Crystal; Symmetry; Method; Volume of the unit cell (16 atoms) [Å³]; Volume per atom [Å³]
AgIrSc₂; Fm-3m, No. 225; r2SCAN; 288.4; 18.03